Li3Nb2VCo3Al3 (Cc, monoclinic); CAM-B3LYP; cell volume (Z = 4) 604.8 Å³; volume per atom 12.60 Å³
intermetallic Pd13Sn2 (P-1, triclinic); DFT-r2SCAN; cell volume (Z = 1) 231.9 Å³; volume per atom 15.46 Å³
CaPd3B (P4mm); DFT-r2SCAN; cell volume 77.83 Å³; number of formula units Z 1
Cu3Sb (copper antimonide) (P6_3/mmc, hexagonal); MACE-MPA-0 (machine-learned potential); cell volume (Z = 2) 120.2 Å³
intermetallic YGa2 (P6/mmm, hexagonal); PET-OMAD-S (machine-learned potential); cell volume (3 atoms) 60.53 Å³
YCrO4F (P2_1/c, monoclinic); DFT-r2SCAN; cell volume 367.1 Å³; number of atoms in the cell 28
Li2NbF6 (P-31m); SCAN+rVV10; cell volume 93.28 Å³; number of formula units Z 1; volume per atom 10.36 Å³
SrCaAuP (strontium calcium gold phosphide) (F-43m, cubic); N12-SX; cell volume 392.7 Å³; number of formula units Z 4
L12 Mn3Ge; PET-OMat-S (machine-learned potential); cell volume (Z = 1) 48.87 Å³; volume per atom 12.22 Å³
Sr4ZnCdO6 (strontium zinc cadmium oxide) (C2/m, monoclinic); DFT-r2SCAN; cell volume 376.5 Å³; number of formula units Z 2; volume per atom 15.69 Å³
La2HfRh4Ge3 (lanthanum hafnium rhodium germanide) (P-4m2, tetragonal); BEEF-vdW; cell volume 197.2 Å³; number of formula units Z 1; volume per atom 19.72 Å³
intermetallic TaNbW (Fmm2, orthorhombic); r2SCAN+rVV10; cell volume 204.7 Å³; number of formula units Z 4